Compound & Symmetry & Case & Method & Remark & Result \\
\hline
Re$_{3}$Fe$_{2}$ & P4$_{1}$32 & - & r2SCAN & - & K$_{0}$ 288 GPa \\
Ba$_{2}$ZnSeO$_{6}$ & Fm$\bar{3}$m & +2.4% biaxial strain in the (001) plane & vdW-DF3-opt1 & - & lowest q = 0 optical phonon frequency ν$_{opt}$ (minus sign if imaginary) 68.59 cm-1 \\
C$_{24}$H$_{20}$CdN$_{10}$O$_{6}$ & P$\bar{1}$ & - & r2SCAN+rVV10 & - & electron band mass 3.30 m0 \\
La$_{2}$IrPt$_{4}$Ga$_{3}$ & P$\bar{4}$m2 & - & r2SCAN & - & lanthanum 5d occupation number per atom 2.0; occupied La 5d band center relative to the Fermi level -2.98 eV; lanthanum 4f occupation number per atom 0.2; occupied La 4f band center relative to the Fermi level -2.22 eV; iridium 5d occupation number per atom 8.1; occupied Ir 5d band center relative to the Fermi level -2.48 eV \\
NaErO$_{2}$ & C2/c & Tm-on-Na substitution, site 4e at 0 0.82 0.25 & r2SCAN with HSE06 band edges & further charges may be stable & number of unpaired electrons outside 4f shells in charge state +2 0.00; number of unpaired electrons outside 4f shells in charge state +1 1 \\
Fe$_{2}$Se$_{3}$ & C2/m & - & r2SCAN & - & Curie point T$_{c}$ 462 K; MFA critical temperature T$_{c}$ 824 K; paramagnetic Curie–Weiss temperature -1420 K; spin wave (SW) bandwidth W$_{SW}$ 131 meV \\
Ru3RhAl4 & I4/mmm & (100) surface, 10.5 Å film & HISS & doubtful: it includes the strain energy of another functional's geometry & specific surface energy 2.63 J m-2 \\
CdZn4Se4S & Imm2 & (010) surface, ending in Se over Zn and Zn, from the bulk band edges & HSE06 & - & surface electron affinity (EA) 4.10 eV \\